{"formula": "N1 O1 S2 Y3", "sg": "C2/m", "case": "T = 300 K", "xc": "r2SCAN meta-GGA", "median heat-carrier speed in the least thermally conductive direction [km s⁻¹]": 2.1, "median relaxation time of heat-carrying phonons along the lowest-κ direction [ps]": 21}
{"formula": "IrSb3S6", "sg": "P21/m", "case": "at 300 K", "xc": "r2SCAN+rVV10", "median heat-carrier speed in the least thermally conductive direction [km s⁻¹]": 1.1, "median relaxation time of heat-carrying phonons along the lowest-κ direction [ps]": 20}
{"formula": "aluminum phosphite (Al2(HPO3)3)", "sg": "P6_3/m", "case": "T = 300 K", "xc": "r2SCAN meta-GGA", "median heat-carrier speed in the least thermally conductive direction [km s⁻¹]": 2.1, "median relaxation time of heat-carrying phonons along the lowest-κ direction [ps]": 19}
{"formula": "O24 P6 Sn3 W1", "sg": "R3", "case": "T = 300 K", "xc": "r2SCAN meta-GGA", "thermal-conductivity-weighted median phonon group velocity [km s⁻¹]": 2.4}
{"formula": "Cl1 H2 O2 Yb1", "sg": "Pnma", "case": "T = 300 K", "xc": "r2SCAN+rVV10", "median heat-carrier speed in the least thermally conductive direction [km s⁻¹]": 1.8}
{"formula": "Ga1 K1 O6 Se2", "sg": "Pnma", "case": "T = 600 K", "xc": "r2SCAN meta-GGA", "median heat-carrier speed in the least thermally conductive direction [km s⁻¹]": 1.6, "median relaxation time of heat-carrying phonons along the lowest-κ direction [ps]": 3.7}
{"formula": "Al1 Se1 Si1", "sg": "R-3m", "case": "T = 300 K", "xc": "r2SCAN+rVV10", "median heat-carrier speed in the least thermally conductive direction [km s⁻¹]": 1.6, "median relaxation time of heat-carrying phonons along the lowest-κ direction [ps]": 80}
{"formula": "ferric bromide (FeBr3)", "sg": "R-3", "case": "T = 300 K", "xc": "r2SCAN+U+rVV10", "median group velocity of heat-carrying phonons along the direction of highest thermal conductivity [km s⁻¹]": 1.4, "median τph (heat carriers, highest-κ direction) [ps]": 9.9}
{"formula": "Mo1 Se2 Te6 W3", "sg": "P-6m2", "case": "T = 300 K", "xc": "r2SCAN+rVV10", "median heat-carrier speed in the least thermally conductive direction [km s⁻¹]": 1.3, "median relaxation time of heat-carrying phonons along the lowest-κ direction [ps]": 170}
{"formula": "Cs2 Se3 Zr1", "sg": "Cmcm", "case": "T = 300 K", "xc": "r2SCAN+rVV10", "median group velocity of heat-carrying phonons along the direction of highest thermal conductivity [km s⁻¹]": 1.8, "median τph (heat carriers, highest-κ direction) [ps]": 1.3}
{"formula": "RbAlF4", "sg": "Pmmn", "case": "at 300 K", "xc": "r2SCAN meta-GGA", "median group velocity of heat-carrying phonons along the direction of highest thermal conductivity [km s⁻¹]": 2.4, "median τph (heat carriers, highest-κ direction) [ps]": 0.88}
{"formula": "Ca1 La2 Se4", "sg": "P2/m", "case": "T = 300 K", "xc": "r2SCAN+rVV10", "median group velocity of heat-carrying phonons along the direction of highest thermal conductivity [km s⁻¹]": 1.4, "median τph (heat carriers, highest-κ direction) [ps]": 12}
{"formula": "Ba4 C4 F2 Mg1 N8", "sg": "P2_1/c", "case": "T = 300 K", "xc": "r2SCAN meta-GGA", "thermal-conductivity-weighted median phonon group velocity [km s⁻¹]": 2.3}
{"formula": "CBBF (CsBe2(BO3)F2)", "sg": "R32", "case": "T = 300 K", "xc": "r2SCAN meta-GGA", "median group velocity of heat-carrying phonons along the direction of highest thermal conductivity [km s⁻¹]": 3.2, "median τph (heat carriers, highest-κ direction) [ps]": 1.2}
{"formula": "WMo3Te2S6", "sg": "P-6m2", "case": "at 600 K", "xc": "r2SCAN+rVV10", "median heat-carrier speed in the least thermally conductive direction [km s⁻¹]": 1.5, "median relaxation time of heat-carrying phonons along the lowest-κ direction [ps]": 87}
{"formula": "As2 Mg1 O6", "sg": "P6_3/mcm", "case": "T = 300 K", "xc": "r2SCAN meta-GGA", "median group velocity of heat-carrying phonons along the direction of highest thermal conductivity [km s⁻¹]": 4.1, "median τph (heat carriers, highest-κ direction) [ps]": 6.8}
{"formula": "KCoUSe3", "sg": "Cmcm", "case": "at 300 K", "xc": "r2SCAN+rVV10", "median group velocity of heat-carrying phonons along the direction of highest thermal conductivity [km s⁻¹]": 1.3, "median τph (heat carriers, highest-κ direction) [ps]": 11}
{"formula": "KAs4O6Br", "sg": "P6/mmm", "case": "at 300 K", "xc": "r2SCAN+rVV10", "median group velocity of heat-carrying phonons along the direction of highest thermal conductivity [km s⁻¹]": 3.1, "median τph (heat carriers, highest-κ direction) [ps]": 1.4}
{"formula": "BaHo2O4", "sg": "Pnma", "case": "at 300 K", "xc": "r2SCAN meta-GGA", "median heat-carrier speed in the least thermally conductive direction [km s⁻¹]": 2.1, "median relaxation time of heat-carrying phonons along the lowest-κ direction [ps]": 25}
{"formula": "Hf1 Sr1 Te3", "sg": "C2/m", "case": "T = 600 K", "xc": "r2SCAN+rVV10", "median group velocity of heat-carrying phonons along the direction of highest thermal conductivity [km s⁻¹]": 1.2, "median τph (heat carriers, highest-κ direction) [ps]": 7.0}
{"formula": "C2 Fe1 N7 Sr6", "sg": "P2_12_12", "case": "T = 300 K", "xc": "r2SCAN meta-GGA", "median group velocity of heat-carrying phonons along the direction of highest thermal conductivity [km s⁻¹]": 1.8, "median τph (heat carriers, highest-κ direction) [ps]": 2.9}
{"formula": "Ba1 Cu1 S3 Y1", "sg": "Cmcm", "case": "T = 300 K", "xc": "r2SCAN meta-GGA", "median heat-carrier speed in the least thermally conductive direction [km s⁻¹]": 2.1, "median relaxation time of heat-carrying phonons along the lowest-κ direction [ps]": 16}
{"formula": "Mo1 Se2 Te2 W1", "sg": "P3m1", "case": "T = 300 K", "xc": "r2SCAN+rVV10", "median heat-carrier speed in the least thermally conductive direction [km s⁻¹]": 1.3, "median relaxation time of heat-carrying phonons along the lowest-κ direction [ps]": 180}
{"formula": "Au1 Ce2 O1 P2", "sg": "P-1", "case": "T = 300 K", "xc": "r2SCAN meta-GGA", "median heat-carrier speed in the least thermally conductive direction [km s⁻¹]": 1.3, "median relaxation time of heat-carrying phonons along the lowest-κ direction [ps]": 22}
{"formula": "A7 phosphorus", "sg": "R-3m", "case": "T = 300 K", "xc": "r2SCAN+rVV10", "median heat-carrier speed in the least thermally conductive direction [km s⁻¹]": 2.3, "median relaxation time of heat-carrying phonons along the lowest-κ direction [ps]": 9.7}
{"formula": "iron tetrafluoride (FeF4)", "sg": "P2_1/c", "case": "T = 300 K", "xc": "r2SCAN+U+rVV10", "median heat-carrier speed in the least thermally conductive direction [km s⁻¹]": 1.7, "median relaxation time of heat-carrying phonons along the lowest-κ direction [ps]": 6.7}
{"formula": "As1 P2 Sb1", "sg": "Cm", "case": "T = 300 K", "xc": "r2SCAN+rVV10", "median group velocity of heat-carrying phonons along the direction of highest thermal conductivity [km s⁻¹]": 2.1, "median τph (heat carriers, highest-κ direction) [ps]": 21}
{"formula": "Bi1 Cu1 O2", "sg": "P2_1/m", "case": "T = 300 K", "xc": "r2SCAN+rVV10", "median group velocity of heat-carrying phonons along the direction of highest thermal conductivity [km s⁻¹]": 1.7, "median τph (heat carriers, highest-κ direction) [ps]": 16}
{"formula": "As1 Mn1 O6 Pd1", "sg": "C2/c", "case": "T = 300 K", "xc": "r2SCAN+U", "median heat-carrier speed in the least thermally conductive direction [km s⁻¹]": 1.9, "median relaxation time of heat-carrying phonons along the lowest-κ direction [ps]": 11}
{"formula": "SiSeS", "sg": "P21/c", "case": "at 600 K", "xc": "r2SCAN+rVV10", "median heat-carrier speed in the least thermally conductive direction [km s⁻¹]": 1.2, "median relaxation time of heat-carrying phonons along the lowest-κ direction [ps]": 7.5}
{"formula": "lead metaantimonate (PbSb2O6)", "sg": "P-31m", "case": "T = 600 K", "xc": "r2SCAN meta-GGA", "median heat-carrier speed in the least thermally conductive direction [km s⁻¹]": 1.4, "median relaxation time of heat-carrying phonons along the lowest-κ direction [ps]": 4.2}
{"formula": "In1 S1 Sb1", "sg": "Cm", "case": "T = 300 K", "xc": "r2SCAN+rVV10", "median group velocity of heat-carrying phonons along the direction of highest thermal conductivity [km s⁻¹]": 1.5, "median τph (heat carriers, highest-κ direction) [ps]": 28}